We ran r²SCAN with HSE06 band edges on the H interstitial (H(i)) in Mg2VN3 (Cmc2_1, No. 36) (under the most favorable growth conditions for the defect) and found that its energy of formation for net charge +1 with the electron chemical potential at the VBM is -0.71 eV, its energy of formation for net charge 0 with the electron chemical potential at the VBM is 1.73 eV and its energy of formation for net charge -1 with the electron chemical potential at the VBM is 4.78 eV. We ran r²SCAN with HSE06 band edges on a substitutional P impurity at the Si site (PSi) in pyrochlore-type scandium pyrosilicate (under the most favorable growth conditions for the defect) (remark: further charges may be stable) and found that its energy of formation for net charge +1 with the electron chemical potential at the VBM is -1.96 eV. We ran r²SCAN with HSE06 band edges on a N vacancy (VN) in InGa7N8 (Cm, No. 8) (Wyckoff position 2a at (0.69, 0, 0.0), chemical potentials set by the host's decomposition phases) (remark: further charges may be stable) and found that its energy of formation for net charge +3 with the electron chemical potential at the VBM is -0.12 eV, its energy of formation for net charge +2 with the electron chemical potential at the VBM is 0.50 eV, its energy of formation for net charge +1 with the electron chemical potential at the VBM is 1.11 eV and its energy of formation for net charge 0 with the electron chemical potential at the VBM is 3.78 eV. When interstitial Cd in Ca9CdO10 (C2/m) (in the growth that favours it most) is calculated with r²SCAN with HSE06 band edges (remark: further charges may be stable), the energy of formation for net charge +1 with the electron chemical potential at the VBM is 5.55 eV and the energy of formation for net charge 0 with the electron chemical potential at the VBM is 9.86 eV. When a Zn antisite on the Sn site (ZnSn) in chalcopyrite zinc tin nitride (I-42d, No. 122) (at the chemical potentials of the host's decomposition phases) is calculated with r²SCAN with HSE06 band edges, the energy of formation for net charge -2 with the electron chemical potential at the VBM is 4.59 eV. When an O vacancy (VO) in Zn3Mo2O9 (P2_1/m, No. 11) (Wyckoff position 2e (0.34, 0.25, 0.74), at the chemical potential limit most favorable to the defect) is calculated with r²SCAN with HSE06 band edges (remark: further charges may be stable), the energy of formation for net charge +2 with the electron chemical potential at the VBM is -2.73 eV, the energy of formation for net charge +1 with the electron chemical potential at the VBM is -0.11 eV, the energy of formation for net charge 0 with the electron chemical potential at the VBM is 2.46 eV and the energy of formation for net charge -1 with the electron chemical potential at the VBM is 6.32 eV. When interstitial H in Si2Se (Cmcm) (in the growth that favours it most) is calculated with r²SCAN+rVV10 with HSE06 band edges, the energy of formation for net charge +1 with the electron chemical potential at the VBM is 1.41 eV and the energy of formation for net charge -1 with the electron chemical potential at the VBM is 2.08 eV. When Cl on S's site in AuAsS (Pca21) (in the growth that favours it most) is calculated with r²SCAN+rVV10 with HSE06 band edges, the energy of formation for net charge +1 with the electron chemical potential at the VBM is 0.97 eV, the energy of formation for net charge 0 with the electron chemical potential at the VBM is 1.49 eV, the energy of formation for net charge -1 with the electron chemical potential at the VBM is 2.10 eV, the energy of formation for net charge -2 with the electron chemical potential at the VBM is 3.35 eV and the energy of formation for net charge -3 with the electron chemical potential at the VBM is 4.43 eV. We ran r²SCAN+rVV10 with HSE06 band edges on a substitutional Nb impurity at the Ti site (NbTi) in RbTi2Br9 (P2/c, No. 13) (at the chemical potentials of the host's decomposition phases) and found that its energy of formation for net charge +1 with the electron chemical potential at the VBM is -1.15 eV, its energy of formation for net charge 0 with the electron chemical potential at the VBM is 0.39 eV and its energy of formation for net charge -1 with the electron chemical potential at the VBM is 2.85 eV. We ran r²SCAN with HSE06 band edges on a substitutional Fe impurity at the Cu site (FeCu) in Cu2CdGeSeS3 (Cm, No. 8) (under the most favorable growth conditions for the defect) (remark: further charges may be stable) and found that its energy of formation for net charge +1 with the electron chemical potential at the VBM is -0.23 eV, its energy of formation for net charge 0 with the electron chemical potential at the VBM is 0.87 eV and its energy of formation for net charge -1 with the electron chemical potential at the VBM is 3.03 eV. When an O self-interstitial (O(i)) in tin niobate (C2/c, No. 15) (under the most favorable growth conditions for the defect) is calculated with r²SCAN with HSE06 band edges (remark: further charges may be stable), the energy of formation for net charge 0 with the electron chemical potential at the VBM is 1.88 eV and the energy of formation for net charge -2 with the electron chemical potential at the VBM is 4.94 eV. When Se on Cl's site in Na3OCl (Pm-3m) (in the growth that favours it most) is calculated with r²SCAN with HSE06 band edges (remark: further charges may be stable), the energy of formation for net charge 0 with the electron chemical potential at the VBM is 0.54 eV and the energy of formation for net charge -1 with the electron chemical potential at the VBM is 1.93 eV. We ran r²SCAN with HSE06 band edges on a substitutional Sm impurity at the Zn site (SmZn) in orthorhombic zinc tantalate (under the most favorable growth conditions for the defect) (remark: further charges may be stable) and found that its energy of formation for net charge +1 with the electron chemical potential at the VBM is -2.52 eV. We ran r²SCAN with HSE06 band edges on Ca vacancy in CaF2 (Pnma) (in the growth that favours it most) and found that its energy of formation for net charge -1 with the electron chemical potential at the VBM is 4.09 eV and its energy of formation for net charge -2 with the electron chemical potential at the VBM is 7.19 eV. We ran r²SCAN with HSE06 band edges on a substitutional Al impurity at the Zn site (AlZn) in MgZnO2 (Pmc2_1, No. 26) (under the most favorable growth conditions for the defect) (remark: further charges may be stable) and found that its energy of formation for net charge +1 with the electron chemical potential at the VBM is -2.85 eV and its energy of formation for net charge 0 with the electron chemical potential at the VBM is 0.92 eV. When a substitutional F impurity at the Te site (FTe) in ScSbTe3 (Pnma, No. 62) (Wyckoff position 4c at (0.49, 0.25, 0.62), growth conditions giving the defect its lowest formation energy) is calculated with r²SCAN+rVV10 with HSE06 band edges, the energy of formation for net charge +1 with the electron chemical potential at the VBM is 0.62 eV, the energy of formation for net charge 0 with the electron chemical potential at the VBM is 1.55 eV and the energy of formation for net charge -1 with the electron chemical potential at the VBM is 2.23 eV.